First-principles data

Within PBE+U, AcFeO3 (Pnma) is found to have a highest magnetic moment on any atom of 3.82 μ_B, a saturation magnetization of 0.00 T and an energetic preference for ferromagnetism over the lowest-lying alternative ordering of -295 meV per magnetic atom.